Computed values

We ran r²SCAN+rVV10 on Hg3ZrS2Cl6 (P21/c) and found that its isochoric specific heat at 298 K is 0.289 J/(g K).

We ran r²SCAN+rVV10 on monoclinic S2SeSr6Te3 (C2/m) and found that its isochoric specific heat at 298 K is 0.276 J/(g K).

We ran r²SCAN+rVV10 on Sr3B2Se6 (C2/c) and found that its isochoric specific heat at 298 K is 0.320 J/(g K).

We ran r²SCAN+U on triclinic O12S3Ti2 (P-1) and found that its isochoric specific heat at 298 K is 0.698 J/(g K).

We ran r²SCAN+U on LiMnPO4 (Pnma) and found that its isochoric specific heat at 298 K is 0.768 J/(g K).

When HgBeTe2 (Pmc21) is calculated with r²SCAN+rVV10, the isochoric specific heat at 298 K is 0.196 J/(g K).

When orthorhombic GaO4Sb (Cmmm) is calculated with DFT-r2SCAN, the isochoric specific heat at 298 K is 0.421 J/(g K).

When CaGa2P2 (P63/mmc) is calculated with DFT-r2SCAN, the isochoric specific heat at 298 K is 0.468 J/(g K).

We ran DFT-r2SCAN on orthorhombic BiLuO3 (Pnma) and found that its isochoric specific heat at 298 K is 0.245 J/(g K).

We ran r²SCAN+rVV10 on Cd4BeTe5 (I-4) and found that its isochoric specific heat at 298 K is 0.216 J/(g K).

We ran DFT-r2SCAN on monoclinic MoO4Zn (P21/c) and found that its isochoric specific heat at 298 K is 0.500 J/(g K).

When triclinic PS2ScSe2 (P-1) is calculated with r²SCAN+rVV10, the isochoric specific heat at 298 K is 0.442 J/(g K).